Crystal & Space group & System & Functional & Remark & Result \\
\hline
Ge$_{2}$MgO$_{5}$ & #2 & valence-band holes & r2SCAN + spin-orbit coupling & - & Seebeck coefficient at 600 K and a carrier concentration of 1e+18 cm⁻³ 782 uV/K; Seebeck coefficient at 600 K and a carrier concentration of 1e+19 cm⁻³ 584 uV/K; Seebeck coefficient at 600 K and a carrier concentration of 1e+20 cm⁻³ 386 uV/K; Seebeck coefficient at 600 K and a carrier concentration of 1e+21 cm⁻³ 192 uV/K \\
BiCuOS (bismuth copper oxysulfide) & #129 & free carriers (electrons) & HSE06 + spin-orbit coupling & - & Seebeck coefficient at 600 K and a carrier concentration of 1e+18 cm⁻³ -460 uV/K; Seebeck coefficient at 600 K and a carrier concentration of 1e+19 cm⁻³ -272 uV/K; Seebeck coefficient at 600 K and a carrier concentration of 1e+20 cm⁻³ -138 uV/K \\
F$_{9}$GaSc$_{2}$ & #164 & free carriers (electrons) & r2SCAN + spin-orbit coupling & The electrons are so heavy that they may hop rather than move in bands, which the calculation assumes & Seebeck coefficient at 600 K and a carrier concentration of 1e+18 cm⁻³ -897 uV/K; Seebeck coefficient at 600 K and a carrier concentration of 1e+19 cm⁻³ -699 uV/K; Seebeck coefficient at 600 K and a carrier concentration of 1e+20 cm⁻³ -500 uV/K; Seebeck coefficient at 600 K and a carrier concentration of 1e+21 cm⁻³ -301 uV/K \\
In$_{6}$O$_{12}$W & #148 & free carriers (electrons) & HSE06 + spin-orbit coupling & - & Seebeck coefficient at 600 K and a carrier concentration of 1e+18 cm⁻³ -421 uV/K; Seebeck coefficient at 600 K and a carrier concentration of 1e+19 cm⁻³ -229 uV/K; Seebeck coefficient at 600 K and a carrier concentration of 1e+20 cm⁻³ -76 uV/K \\
MgCuP & Pnma & holes & HSE06 + spin-orbit coupling & - & Seebeck coefficient at 600 K and a carrier concentration of 1e+18 cm⁻³ 417 uV/K; Seebeck coefficient at 600 K and a carrier concentration of 1e+19 cm⁻³ 366 uV/K; Seebeck coefficient at 600 K and a carrier concentration of 1e+20 cm⁻³ 183 uV/K; Seebeck coefficient at 600 K and a carrier concentration of 1e+21 cm⁻³ 56 uV/K \\
AlCu$_{4}$In$_{3}$Se$_{8}$ & #1 & valence-band holes & HSE06 + spin-orbit coupling & - & Seebeck coefficient at 600 K and a carrier concentration of 1e+18 cm⁻³ 624 uV/K; Seebeck coefficient at 600 K and a carrier concentration of 1e+19 cm⁻³ 427 uV/K; Seebeck coefficient at 600 K and a carrier concentration of 1e+20 cm⁻³ 239 uV/K; Seebeck coefficient at 600 K and a carrier concentration of 1e+21 cm⁻³ 98 uV/K \\
Al$_{2}$GaTe$_{3}$ & #12 & free carriers (electrons) & r2SCAN + spin-orbit coupling & - & Seebeck coefficient at 600 K and a carrier concentration of 1e+18 cm⁻³ -640 uV/K; Seebeck coefficient at 600 K and a carrier concentration of 1e+19 cm⁻³ -442 uV/K; Seebeck coefficient at 600 K and a carrier concentration of 1e+20 cm⁻³ -251 uV/K; Seebeck coefficient at 600 K and a carrier concentration of 1e+21 cm⁻³ -95 uV/K \\
FeRuTe4 & P2/m & electrons & r2SCAN + spin-orbit coupling & The undoped crystal's own electrons and holes change the coefficient by 10 μV/K or more up to 10¹⁹ per cm³ at 600 K and up to 10²⁰ at 900 K, and the second set's often at heavier doping and lower temperature too. Those values, of which some even have their sign reversed, hang on the gap, and on giving electrons and holes the same relaxation time. r2SCAN usually makes a gap too narrow & Seebeck coefficient at 600 K and a carrier concentration of 1e+18 cm⁻³ 50 uV/K; Seebeck coefficient at 600 K and a carrier concentration of 1e+19 cm⁻³ -406 uV/K; Seebeck coefficient at 600 K and a carrier concentration of 1e+20 cm⁻³ -322 uV/K; Seebeck coefficient at 600 K and a carrier concentration of 1e+21 cm⁻³ -165 uV/K \\
YMgInS4 & Imma & holes & HSE06 + spin-orbit coupling & - & Seebeck coefficient at 600 K and a carrier concentration of 1e+18 cm⁻³ 688 uV/K; Seebeck coefficient at 600 K and a carrier concentration of 1e+19 cm⁻³ 490 uV/K; Seebeck coefficient at 600 K and a carrier concentration of 1e+20 cm⁻³ 297 uV/K; Seebeck coefficient at 600 K and a carrier concentration of 1e+21 cm⁻³ 130 uV/K \\
ScOCl (scandium oxide chloride) & #59 & free carriers (electrons) & r2SCAN + spin-orbit coupling & - & Seebeck coefficient at 600 K and a carrier concentration of 1e+18 cm⁻³ -755 uV/K; Seebeck coefficient at 600 K and a carrier concentration of 1e+19 cm⁻³ -557 uV/K; Seebeck coefficient at 600 K and a carrier concentration of 1e+20 cm⁻³ -360 uV/K; Seebeck coefficient at 600 K and a carrier concentration of 1e+21 cm⁻³ -181 uV/K \\
CaSe$_{3}$Sr$_{2}$ & #164 & valence-band holes & r2SCAN + spin-orbit coupling & - & Seebeck coefficient at 600 K and a carrier concentration of 1e+18 cm⁻³ 590 uV/K; Seebeck coefficient at 600 K and a carrier concentration of 1e+19 cm⁻³ 392 uV/K; Seebeck coefficient at 600 K and a carrier concentration of 1e+20 cm⁻³ 203 uV/K \\
BaCN2 & R-3c & electrons & r2SCAN + spin-orbit coupling & - & Seebeck coefficient at 600 K and a carrier concentration of 1e+18 cm⁻³ -560 uV/K; Seebeck coefficient at 600 K and a carrier concentration of 1e+19 cm⁻³ -363 uV/K; Seebeck coefficient at 600 K and a carrier concentration of 1e+20 cm⁻³ -176 uV/K; Seebeck coefficient at 600 K and a carrier concentration of 1e+21 cm⁻³ -40 uV/K \\
GaO$_{3}$Sc & #15 & valence-band holes & r2SCAN + spin-orbit coupling & - & Seebeck coefficient at 600 K and a carrier concentration of 1e+18 cm⁻³ 726 uV/K; Seebeck coefficient at 600 K and a carrier concentration of 1e+19 cm⁻³ 528 uV/K; Seebeck coefficient at 600 K and a carrier concentration of 1e+20 cm⁻³ 331 uV/K; Seebeck coefficient at 600 K and a carrier concentration of 1e+21 cm⁻³ 140 uV/K \\
Ba$_{4}$Nb$_{2}$O$_{9}$ & #164 & valence-band holes & HSE06 + spin-orbit coupling & - & Seebeck coefficient at 600 K and a carrier concentration of 1e+18 cm⁻³ 806 uV/K; Seebeck coefficient at 600 K and a carrier concentration of 1e+19 cm⁻³ 608 uV/K; Seebeck coefficient at 600 K and a carrier concentration of 1e+20 cm⁻³ 410 uV/K; Seebeck coefficient at 600 K and a carrier concentration of 1e+21 cm⁻³ 219 uV/K \\
double perovskite MoO$_{6}$Sr$_{2}$Zn & #87 & valence-band holes & HSE06 + spin-orbit coupling & - & Seebeck coefficient at 600 K and a carrier concentration of 1e+18 cm⁻³ 811 uV/K; Seebeck coefficient at 600 K and a carrier concentration of 1e+19 cm⁻³ 613 uV/K; Seebeck coefficient at 600 K and a carrier concentration of 1e+20 cm⁻³ 415 uV/K; Seebeck coefficient at 600 K and a carrier concentration of 1e+21 cm⁻³ 222 uV/K \\
CaMg$_{2}$N$_{4}$W & #31 & valence-band holes & HSE06 + spin-orbit coupling & - & Seebeck coefficient at 600 K and a carrier concentration of 1e+18 cm⁻³ 827 uV/K; Seebeck coefficient at 600 K and a carrier concentration of 1e+19 cm⁻³ 628 uV/K; Seebeck coefficient at 600 K and a carrier concentration of 1e+20 cm⁻³ 431 uV/K; Seebeck coefficient at 600 K and a carrier concentration of 1e+21 cm⁻³ 238 uV/K \\